Calculated properties

According to r²SCAN+rVV10 and r²SCAN, fluorite-type strontium chloride has a hole Frohlich coupling of 5.70 and a mean longitudinal polar phonon of 29 meV.

According to r2SCAN, Pd1 Sc3 Zn8 (space group R3m, rhombohedral) has an interband ε2 (0.5 eV) of 70, an interband ε2 (0.75 eV) of 60, an interband ε2 (1 eV) of 48, an interband ε2 (1.25 eV) of 32, an interband ε2 (1.5 eV) of 25 and an interband ε2 (2 eV) of 18.

At the r2SCAN level, Cu1 Li1 O2 (space group C2/m, monoclinic) (300 K) shows a median speed (heat carriers along the worst direction) of 2.2 km/s and a median lifetime (heat carriers along the worst direction) of 4.8 ps.

According to r2SCAN, Ba1 Ge3 Pd1 (space group I4mm, tetragonal) (at a pressure of 1 GPa) has a lowest optical phonon at the zone centre (negative if imaginary) of 100.6 cm⁻¹.